{"compound": "Pd6In", "space_group": "R-3", "method": "HISS", "cell volume (hexagonal axes) [Å³]": 330.2, "number of atoms in the cell": 21}
{"compound": "monoclinic Al3Cu", "space_group": "P2_1/m", "method": "r2SCAN+SOC", "cell volume [Å³]": 117.0, "number of formula units Z": 2}
{"compound": "tetragonal CdGeS2", "space_group": "I4/mcm", "method": "rev-vdW-DF2", "cell volume [Å³]": 414.7, "number of atoms in the cell": 16}
{"compound": "Sc4Co3RuC8", "space_group": "I-42m", "method": "HISS", "cell volume (32 atoms) [Å³]": 327.0}
{"compound": "V2TaMoC4", "space_group": "C2/m", "method": "GGA-PBEsol", "cell volume [Å³]": 155.2, "number of atoms in the cell": 16}
{"compound": "NaTl2NbSe4", "space_group": "I-42m", "method": "GGA-PBEsol", "cell volume (Z = 2) [Å³]": 447.9}
{"compound": "cubic Ag2O", "space_group": "Pn-3m", "method": "SevenNet-0 (machine-learned potential)", "cell volume (Z = 2) [Å³]": 113.2, "volume per atom [Å³]": 18.87}
{"compound": "tetragonal Fe2SrAs2", "space_group": "I4/mmm", "method": "r2SCAN+rVV10", "cell volume (Z = 2) [Å³]": 196.4}